DFT results

Within DFT (r2SCAN), Y₂HgAl (P4/mmm, no. 123) is found to have an E_form of -0.53 eV atom⁻¹.
Ce(NH₃)₃Cl₃ (P1̄, no. 2) was studied in r2SCAN+rVV10, where its electron effective mass for density of states calculations equals 20 m0, its N_c at 300 K equals 2.2e+21 cm⁻³, its ΔE to next CB (same spin) equals 0.00 eV, its exchange splitting between the conduction band minima of the two spin channels equals 0.79 eV, its density of states effective mass of holes equals 19 m0 and its effective density of states for holes at T = 300 K equals 2.1e+21 cm⁻³.
Within DFT (r2SCAN), Sc₃IrGe₂ (Pnma, no. 62) is found to have a DOS(E_F) (with SOC) of 0.37 per eV per atom.
AlGaV2O8 (C2/m) was studied in HSE06+BSE, where its binding energy of the first direct exciton equals 1.144 eV, its lowest dipole-allowed exciton energy equals 3.741 eV and its 589 nm refractive index with excitonic contributions included equals 2.146.
Within HSE06 with spin–orbit coupling, conduction-band electrons in HgTeO₃ (P1̄, no. 2) is found to have a S at carrier concentration 1e+18 cm⁻³ and T = 900 K of -708 μV K⁻¹, a S at carrier concentration 1e+19 cm⁻³ and T = 900 K of -510 μV K⁻¹, a S at carrier concentration 1e+20 cm⁻³ and T = 900 K of -314 μV K⁻¹ and a S at carrier concentration 1e+21 cm⁻³ and T = 900 K of -128 μV K⁻¹.
Within r2SCAN with spin–orbit coupling, In₆S₇ (P2₁/m, no. 11) (remark: The undoped crystal's own electrons and holes change the coefficient by 10 μV/K or more up to 10¹⁸ per cm³ at 600 K and up to 10¹⁹ at 900 K, and the second set's often at heavier doping and lower temperature too. Those values, of which some even have their sign reversed, hang on the gap, and on giving electrons and holes the same relaxation time. r2SCAN usually makes a gap too narrow. HSE06 gives these bands a gap of 0.81 eV) is found to have a thermopower S at 300 K (undoped, direction of third-highest electrical conductivity) of -194 μV K⁻¹, a thermopower S at 600 K (undoped, direction of third-highest electrical conductivity) of -216 μV K⁻¹ and a thermopower S at 900 K (undoped, direction of third-highest electrical conductivity) of -214 μV K⁻¹.
Within r2SCAN+rVV10, Ba₃BiO (Pm3̄m, no. 221) is found to have a largest phonon frequency in the Brillouin zone of 293 cm⁻¹, a first moment of the normalized phonon density of states of 107 cm⁻¹, a Debye characteristic temperature from the first moment of the phonon spectrum of 205 K, a largest phonon band gap of 46 cm⁻¹, a zero-point energy (ZPE) of 19.8 meV/atom and a specific heat capacity at constant volume c_V (T = 298 K) of 0.190 J/(g K).
Heusler VRu₂Si was studied in PET-OMat-S (machine-learned potential) (remark: not the ground state), where its E_form equals -0.54 eV atom⁻¹.